r2SCAN+U predicts that SrFeTeO$_{6}$ (C2, monoclinic) (300 K) has an a-axis lattice thermal conductivity of a single 100 nm grain of 5.6 W/(m·K), a lattice thermal conductivity κ$_{L}$ of an individual 100 nm crystallite along the b axis of 5.1 W/(m·K) and an intragranular κ$_{lat}$ along the c axis (grain size 100 nm) of 2.8 W/(m·K).

r2SCAN predicts that γ-lithium iodate has a largest longitudinal component of the piezoelectric stress tensor in any direction of 0.96 C/m², a longitudinal d$_{max}$ of 33.7 pC/N, a largest shear piezoelectric modulus d of 77.0 pC/N, an unsigned hydrostatic piezo coefficient d$_{h}$ of 18.1 pC/N, a highest longitudinal piezoelectric coefficient g of 382 mV m/N and a (k_t²)_max of 26.4 %.

r2SCAN predicts that Rb$_{2}$Pb(CO$_{3}$)$_{2}$ (R$\bar{3}$m, rhombohedral) has a d$_{NN}$(C–O) of 1.29 Å, a d$_{NN}$(Pb–O) of 2.53 Å and a d$_{NN}$(Rb–O) of 2.95 Å.

HSE06 + spin-orbit coupling predicts that conduction electrons in PdSe$_{6}$Br$_{2}$ (P$\bar{1}$, triclinic) has a S (600 K, doping 1e+18 cm⁻³) of -715 μV/K, a S (600 K, doping 1e+19 cm⁻³) of -517 μV/K, a S (600 K, doping 1e+20 cm⁻³) of -319 μV/K and a S (600 K, doping 1e+21 cm⁻³) of -128 μV/K.